First-principles data

Q: What does DFT (r2SCAN) give for Y<sub>3</sub>Ir<sub>2</sub>PdAl<sub>3</sub> (space group P-62m, #189)?
A: The ρλ figure of merit along the worst transport axis is 33.3 ×10⁻¹⁶ Ω m².

Task: estimate the DFT (r2SCAN) result for Ta<sub>4</sub>CoSi (space group P4/mcc, #124).
Answer: ρλ figure of merit along the worst transport axis 23.1 ×10⁻¹⁶ Ω m²

Q: What does DFT (r2SCAN) give for KNa<sub>2</sub>Hg<sub>4</sub> (space group I4/mmm, #139)?
A: The ρλ figure of merit along the worst transport axis is 31.6 ×10⁻¹⁶ Ω m².

Q: What does DFT (r2SCAN) give for LaNiRhAs<sub>2</sub> (space group P4/nmm, #129)?
A: The ρλ figure of merit along the worst transport axis is 47.3 ×10⁻¹⁶ Ω m².

Q: What does DFT (r2SCAN) give for Sr6Ga2Bi (space group Immm)?
A: The ρλ figure of merit along the worst transport axis is 97.0 ×10⁻¹⁶ Ω m² and the transport spin polarization P<sub>t</sub> is 20 %.

Task: estimate the DFT (r2SCAN) result for Sr4Nb3O10 (space group I4/mmm).
Answer: ρλ figure of merit along the worst transport axis 67.8 ×10⁻¹⁶ Ω m²

Q: What does DFT (r2SCAN) give for Sr<sub>2</sub>Ir<sub>3</sub>Ga<sub>9</sub> (space group C2/c, #15)?
A: The ρλ figure of merit along the worst transport axis is 61.6 ×10⁻¹⁶ Ω m².

Q: What does DFT (r2SCAN) give for MgHfZr2N (space group P4/mmm)?
A: The ρλ figure of merit along the worst transport axis is 16.1 ×10⁻¹⁶ Ω m².